{"formula": "Pd12In2AlGa", "sg": "#139", "xc": "PBEsol", "crystallographic density D_x [g/cm3]": 11.11, "⟨d_NN⟩ [Å]": 2.721, "a-axis length [Å]": 5.555, "cell length c [Å]": 15.54, "average nearest-neighbor distance at the 12-coordinate Pd site [Å]": 2.768}
{"formula": "SrLaCuAlO5", "sg": "#57", "xc": "r²SCAN", "remark": "elastically unstable", "crystallographic density D_x [g/cm3]": 5.53}
{"formula": "AgFeO4", "sg": "P-1", "xc": "r²SCAN+U", "crystallographic density D_x [g/cm3]": 5.32}
{"formula": "CuAlS2", "sg": "#160", "xc": "HSE06", "crystallographic density D_x [g/cm3]": 3.861, "⟨d_NN⟩ [Å]": 2.308, "a-axis length [Å]": 3.553, "cell length c [Å]": 18.25, "average nearest-neighbor distance at the 4-coordinate Cu site [Å]": 2.349, "measured": "CuAlS2 (chalcopyrite, I-42d): density = 3.47 g/cm³"}
{"formula": "HfSe2", "sg": "R-3m", "case": "no spin", "xc": "r²SCAN+rVV10", "crystallographic density D_x [g/cm3]": 7.20, "cohesive energy [eV atom⁻¹]": 5.57, "measured": "HfSe2 (P-3m1): density = 7.46 g/cm³"}
{"formula": "Li2Ni9Ga6Ge2", "sg": "#166", "xc": "r²SCAN", "crystallographic density D_x [g/cm3]": 7.34, "decomposition energy (negative if stable) [meV/atom]": 33, "cohesive energy [eV atom⁻¹]": 4.01, "density of states at the Fermi energy [per eV per atom]": 0.42}
{"formula": "Cs2HgGeTe4", "sg": "#121", "xc": "r²SCAN+rVV10", "crystallographic density D_x [g/cm3]": 5.74, "decomposition energy (negative if stable) [meV/atom]": 1, "cohesive energy [eV atom⁻¹]": 2.69}
{"formula": "Ba2CoTaO6", "sg": "Immm", "xc": "r²SCAN+U", "crystallographic density D_x [g/cm3]": 7.66, "ΔH_f (incl. SOC) [eV atom⁻¹]": -2.826}
{"formula": "Zr4Zn2O", "sg": "#227", "xc": "r²SCAN", "crystallographic density D_x [g/cm3]": 7.07, "decomposition energy (negative if stable) [meV/atom]": -10, "cohesive energy [eV atom⁻¹]": 5.13, "density of states at the Fermi energy [per eV per atom]": 0.39}
{"formula": "Ge3WN6", "sg": "#156", "xc": "r²SCAN", "crystallographic density D_x [g/cm3]": 7.45, "decomposition energy (negative if stable) [meV/atom]": 108, "cohesive energy [eV atom⁻¹]": 4.98}
{"formula": "LiSi2N3", "sg": "Cmc21", "xc": "r²SCAN+rVV10", "crystallographic density D_x [g/cm3]": 3.02, "decomposition energy (negative if stable) [meV/atom]": -110, "cohesive energy [eV atom⁻¹]": 5.65}
{"formula": "a-Ge26S58Te16", "xc": "r²SCAN+rVV10", "remark": "a learned potential made the glass", "mass density ρ_m [g/cm3]": 3.28}
{"formula": "amorphous 61GeO2–39TiO2 (mol%)", "xc": "r²SCAN+rVV10", "remark": "a learned potential made the glass", "dens. [g/cm3]": 3.745, "elastic modulus (E) [GPa]": 60.963, "average cation coordination": 4.540, "mean bond length [Å]": 1.803, "ΔE_f [eV atom⁻¹]": -2.313}
{"formula": "MgSe2O5", "sg": "#60", "xc": "r²SCAN+rVV10", "crystallographic density D_x [g/cm3]": 4.14, "decomposition energy (negative if stable) [meV/atom]": -36, "cohesive energy [eV atom⁻¹]": 4.15}
{"formula": "amorphous 39.8Ta2O5–43.8TiO2–12.5Al2O3–3.9Nb2O5 (mol%)", "xc": "r²SCAN+rVV10", "remark": "a learned potential made the glass", "dens. [g/cm3]": 6.028, "elastic modulus (E) [GPa]": 101.952, "average cation coordination": 5.386, "mean bond length [Å]": 1.932, "ΔE_f [eV atom⁻¹]": -3.101}
{"formula": "KHf2TiN4", "sg": "R3m", "xc": "r²SCAN", "crystallographic density D_x [g/cm3]": 8.24, "decomposition energy (negative if stable) [meV/atom]": 117, "cohesive energy [eV atom⁻¹]": 6.25, "density of states at the Fermi energy [per eV per atom]": 0.26}
{"formula": "CdZnSeS", "sg": "R3m", "xc": "r²SCAN", "crystallographic density D_x [g/cm3]": 5.00, "decomposition energy (negative if stable) [meV/atom]": 86, "cohesive energy [eV atom⁻¹]": 2.79}
{"formula": "a-As32Se43Te25", "xc": "r²SCAN+rVV10", "remark": "a learned potential made the glass", "dens. [g/cm3]": 4.835, "elastic modulus (E) [GPa]": 16.536, "mean coordination": 2.353, "mean bond length [Å]": 2.518, "ΔE_f [eV atom⁻¹]": 0.017}
{"formula": "Mg2Co3Ge", "sg": "#194", "xc": "r²SCAN", "crystallographic density D_x [g/cm3]": 5.99}
{"formula": "HgZn3", "sg": "Pm-3m", "xc": "r²SCAN", "crystallographic density D_x [g/cm3]": 9.96, "decomposition energy (negative if stable) [meV/atom]": 136, "cohesive energy [eV atom⁻¹]": 1.07, "density of states at the Fermi energy [per eV per atom]": 0.29}
{"formula": "Y2TaS5", "sg": "#147", "xc": "r²SCAN+rVV10", "crystallographic density D_x [g/cm3]": 4.62, "decomposition energy (negative if stable) [meV/atom]": 53, "cohesive energy [eV atom⁻¹]": 5.97}
{"formula": "AlS", "sg": "P63/mmc", "xc": "r²SCAN", "crystallographic density D_x [g/cm3]": 2.16, "decomposition energy (negative if stable) [meV/atom]": 18, "cohesive energy [eV atom⁻¹]": 4.29}
{"formula": "YBi2O4Br", "sg": "#123", "xc": "r²SCAN+rVV10", "crystallographic density D_x [g/cm3]": 7.90, "decomposition energy (negative if stable) [meV/atom]": -83, "cohesive energy [eV atom⁻¹]": 5.02}
{"formula": "Ba6Ga2O8(O2)", "sg": "#87", "xc": "r²SCAN", "crystallographic density D_x [g/cm3]": 5.80, "decomposition energy (negative if stable) [meV/atom]": 28, "cohesive energy [eV atom⁻¹]": 5.12}
{"formula": "Co13Ir2", "sg": "#2", "xc": "r²SCAN", "crystallographic density D_x [g/cm3]": 11.10, "cohesive energy [eV atom⁻¹]": 5.03, "density of states at the Fermi energy [per eV per atom]": 0.71}
{"formula": "Al62.5Cu25Fe12.5 metallic glass", "xc": "r²SCAN", "remark": "a learned potential made the glass; some cells are partly ordered", "mass density ρ_m [g/cm3]": 4.72}
{"formula": "Mg62B32Mo6 metallic glass", "xc": "r²SCAN", "remark": "a learned potential made the glass", "dens. [g/cm3]": 2.360, "mean coordination": 11.193, "mean bond length [Å]": 2.823, "ΔE_f [eV atom⁻¹]": 0.108}
{"formula": "NaTmSe2", "sg": "#166", "xc": "PBEsol", "crystallographic density D_x [g/cm3]": 5.900, "⟨d_NN⟩ [Å]": 2.868, "a-axis length [Å]": 4.073, "cell length c [Å]": 20.56, "average bond length from Se to its 6 closest atoms [Å]": 2.912}
{"formula": "La2Cu2In", "sg": "#127", "xc": "r²SCAN+rVV10", "crystallographic density D_x [g/cm3]": 7.24, "decomposition energy (negative if stable) [meV/atom]": 6, "cohesive energy [eV atom⁻¹]": 4.24, "density of states at the Fermi energy [per eV per atom]": 0.69}
{"formula": "GeP2S6", "sg": "#146", "xc": "r²SCAN+rVV10", "crystallographic density D_x [g/cm3]": 2.84, "decomposition energy (negative if stable) [meV/atom]": 14, "cohesive energy [eV atom⁻¹]": 3.55}
{"formula": "AuScO", "sg": "#129", "xc": "r²SCAN+rVV10", "crystallographic density D_x [g/cm3]": 9.30, "decomposition energy (negative if stable) [meV/atom]": 111, "cohesive energy [eV atom⁻¹]": 6.00, "density of states at the Fermi energy [per eV per atom]": 0.12}
{"formula": "Cu3AsP", "sg": "#164", "xc": "r²SCAN+rVV10", "crystallographic density D_x [g/cm3]": 6.64}